- CrMo2S4 (space group C2/c): r2SCAN meta-GGA shear modulus 57.4 GPa, Young's modulus 143 GPa, Poisson ratio 0.25, density 5.31 g/cm³, hydrostatic bulk modulus 92.6 GPa, universal anisotropy index 0.75
- Ca$_3$AlAs$_3$ (calcium aluminum arsenide) (space group Pnma, orthorhombic): r2SCAN meta-GGA energy above hull 0.0 meV/atom, cohesive energy 3.90 eV/atom, density 3.59 g/cm³